Simulation summary

[PBEsol] As4 Ba8 H2 O1 (I4/mmm, #139) (remark: doubtful): cell volume V = 891.5 Å³, number of atoms in the cell = 30
[PBEsol] MgBe3Se4 (P-43m): conventional cell volume = 152.8 Å³, number of atoms in the cell = 8
[r2SCAN] ZrTiO4 (I41/a): unit-cell volume (24 atoms) = 258.0 Å³, volume per atom = 10.75 Å³
[rVV10] C₁₆H₂₈AgN₂O₂ (C2/c, #15): volume of the unit cell (Z = 4) = 1700 Å³
[BLYP] hafnia (P4₂/nmc, #137): unit-cell volume = 70.68 Å³, number of atoms in the cell = 6
[PET-OMat-S (machine-learned potential)] Fe1 Mo1 Si2 (P2₁, #4): unit cell volume = 103.6 Å³, number of formula units Z = 2, volume per atom = 12.94 Å³
[r2SCAN] C2 Hf1 Zr1 (P-6m2, #187): unit cell volume = 204.0 Å³, number of atoms in the cell = 16
[r2SCAN] Ag1 F6 Pd1 (P-1, #2): volume of the unit cell = 106.1 Å³, number of atoms in the cell = 8